Calculated properties

Crystal & Space group & Method & Result \\
\hline
PdTiGe & P$\bar{6}$m2, no. 187 & SevenNet-l3i5 (machine-learned potential) & unit cell volume (3 atoms) 47.76 Å³; volume per atom 15.92 Å³ \\
PbAgPt & Imma, no. 74 & DFT (PBE) & unit cell volume 250.6 Å³; number of formula units Z 4 \\
Mg$_{2}$SiGeO$_{6}$ & Cm, no. 8 & MACE-MPA-0 (machine-learned potential) & unit cell volume 199.1 Å³; number of formula units Z 2 \\
Mg$_{3}$P$_{2}$O$_{8}$ & R$\bar{3}$m, no. 166 & MACE-MPA-0 (machine-learned potential) & unit cell volume (hexagonal axes, Z = 3) 390.2 Å³ \\
Fe3SbO7 & R3m & CHGNet 0.3.0 (machine-learned potential) & unit cell volume (hexagonal axes) 441.8 Å³; number of formula units Z 3; volume per atom 13.39 Å³ \\
K$_{2}$ZrB$_{2}$O$_{6}$ & R$\bar{3}$m, no. 166 & DFT (r2SCAN) & unit cell volume (hexagonal axes) 424.1 Å³; number of formula units Z 3; volume per atom 12.85 Å³ \\
ReNbLa$_{2}$N$_{6}$ & Pc, no. 7 & r2SCAN+rVV10 & volume of the conventional unit cell 260.0 Å³; number of formula units Z 2; volume per atom 13.00 Å³ \\
TlCsGe$_{2}$Cl$_{6}$ & R3, no. 146 & r2SCAN+rVV10 & unit-cell volume (hexagonal axes) 902.1 Å³; number of atoms in the cell 30 \\
Ti3Ir2In3 & P-62m & DFT (r2SCAN) & volume of the conventional unit cell (Z = 1) 141.3 Å³ \\
SnNi$_{6}$Sr$_{2}$ & C2/m, no. 12 & HSE03 & unit cell volume (Z = 2) 302.6 Å³ \\
VRuCoGa & F-43m & DFT (r2SCAN) & cell volume (16 atoms) 202.6 Å³ \\
AlAg$_{2}$Li & Fm$\bar{3}$m, no. 225 & PBE+D3(BJ) & volume of the conventional unit cell 240.1 Å³; number of formula units Z 4 \\